| compound | symmetry | case | lab value | theory | remark | result |
|---|---|---|---|---|---|---|
| tetragonal La5AgSe8 | I-4, no. 82 | - | - | r2SCAN+rVV10 | - | energy above hull 16 meV/atom; cohesive energy 5.39 eV/atom; density 6.48 g/cm³ |
| tetragonal Ca2Ga2SiO6(OH)2 | I-42m, no. 121 | - | - | r²SCAN | signs depend on the cell's orientation | ions' part of the Pockels coefficient (r63) 0.73 pm/V; ions' part of the Pockels coefficient (r41) 0.41 pm/V |
| monoclinic C8H10 | P2_1/c, no. 14 | - | - | r2SCAN+rVV10 | - | electron density of states mass 3.0 m_e; effective density of conduction states at 300 K 1.3e+20 per cm³; distance to the next conduction band 0.00 eV; hole mass 9.3 m_e; hole density of states mass 15 m_e; effective density of valence states at 300 K 1.5e+21 per cm³ |
| pyrite-type PdAs2 (100) deposited on tetragonal Cu2CdSiTe4 (001) | - | - | - | r2SCAN+rVV10 | this method failed a lab check: work of separation | work of separation 0.79 J/m² |
| ε-Ag3Sn | Pmmn, no. 59 | isolated Au solute atom | - | r²SCAN | it replaces Sn; with a chemical potential of 0.0 eV for the replaced atom | heat of solution from its element -0.20 eV |
| trigonal PbCdSe2 | P3m1, no. 156 | at a pressure of 8 GPa | - | CAM-B3LYP | - | theoretical band gap 3.05 eV |
| trigonal SrBi2O6 | P-31m, no. 162 | at a pressure of 9 GPa | SrBi2O6 (PbSb2O6 type, P-31m) at ambient pressure: band gap = 1.93 eV | LDA | - | theoretical band gap 1.39 eV |
| güggenite (MgCu2O3) | - | (010) slab, 9.3 Å thick film | - | LDA+U | - | work function 5.95 eV |